Computed values

* monoclinic Pt3Cs2O8 (C2/m): r2SCAN net magnetization 0.00 Bohr magnetons per atom
* monoclinic FeZnLi4O6 (C2): r2SCAN+U net magnetization 0.00 Bohr magnetons per atom
* monoclinic Bi2Mn2Ca (P2_1/m): MS0 (remark: not the ground state) net magnetization 1.49 Bohr magnetons per atom
* tetragonal UYO4 (P4/mmm), +1.6% equibiaxial strain in (001): PBEsol+U+SOC net magnetization 0.12 Bohr magnetons per atom
* triclinic sodium ferrate(IV) (Na4FeO4) (P-1): r2SCAN+U net magnetization 0.00 Bohr magnetons per atom
* tetragonal CuCo2Ti (P4/mmm): r2SCAN (remark: doubtful) net magnetization 0.23 Bohr magnetons per atom
* tetragonal Al4ZrSc5 (P4/mmm): r2SCAN net magnetization 0.00 Bohr magnetons per atom
* monoclinic Pu2CsF6 (C2/m): r2SCAN net magnetization 1.22 Bohr magnetons per atom
* LaSn (Cmmm): r2SCAN net magnetization 0.00 Bohr magnetons per atom
* Y2NiIr3Ge4 (P-4m2): r2SCAN net magnetization 0.05 Bohr magnetons per atom
* monoclinic Al2Zn5Ti4 (P2/m): r2SCAN net magnetization 0.00 Bohr magnetons per atom
* monoclinic InOsO4 (P2_1/c): PBEsol net magnetization 0.08 Bohr magnetons per atom
* tetragonal BiCa2H2 (I4/mmm): HSE06 net magnetization 0.00 Bohr magnetons per atom
* rhombohedral PaMn3Na4Se8 (R-3m): r2SCAN net magnetization 0.88 Bohr magnetons per atom
* tetragonal In3Tm2 (P4/m): r2SCAN (remark: 4f moments left out) net magnetization 0.00 Bohr magnetons per atom
* cubic neptunium monosulfide (NpS) (Fm-3m), +0.8% equibiaxial strain in (001): LDA net magnetization 1.85 Bohr magnetons per atom
* Mn31NbN32 (I4/mmm): r2SCAN net magnetization 0.06 Bohr magnetons per atom
* monoclinic RuZnO4 (P2/c): r2SCAN net magnetization 0.00 Bohr magnetons per atom
* Fe3Si (Fm-3m), -1.2% uniaxial strain along [110]: r2SCAN+rVV10 net magnetization 1.64 Bohr magnetons per atom [observed: unstrained Fe3Si (D0_3, Fm-3m): saturation moment per atom 1.27 μB (6.5 K, bulk, prepared at 800 C)]
* orthorhombic Zn6MgLa5 (Immm): r2SCAN net magnetization 0.05 Bohr magnetons per atom
* triclinic WU3Tl2O12 (P-1): r2SCAN+U net magnetization 0.00 Bohr magnetons per atom
* hexagonal Zn3NiTi2 (P6/mmm): r2SCAN net magnetization 0.11 Bohr magnetons per atom
* cubic Sc2ZnS4 (Fd-3m): r2SCAN+rVV10 net magnetization 0.00 Bohr magnetons per atom
* cubic MoFe2Si (Fm-3m): r2SCAN net magnetization 0.00 Bohr magnetons per atom